Simulation summary

crystal & symmetry & system & theory & result \\
\hline
palladinite (PdO) & - & - & PBEsol+DMFT at 600 K & magnetic ions' share of the states at the poorer edge of the gap by DMFT, taken as 0 if there is no gap or a wide band sets it 0.00 % \\
NiPd$_{6}$Sb & #225 & double counting: fixed, bands: r2scan, kelvin: 600 & r2SCAN+DMFT at 600 K with a fixed double counting & magnetic ions' share of the states at the poorer edge of the gap by DMFT, taken as 0 if there is no gap or a wide band sets it 0.00 % \\
Mn$_{2}$AlC & #194 & - & PBEsol+DMFT at 600 K with a fixed double counting & magnetic ions' share of the states at the poorer edge of the gap by DMFT, taken as 0 if there is no gap or a wide band sets it 0.00 % \\
Mn$_{4}$Ir$_{2}$H$_{11}$ & #1 & double counting: fixed, bands: r2scan, kelvin: 600 & r2SCAN+DMFT at 600 K with a fixed double counting & magnetic ions' share of the states at the poorer edge of the gap by DMFT, taken as 0 if there is no gap or a wide band sets it 0.00 %; mean lasting moment of the Mn atoms by DMFT 4.05 μB \\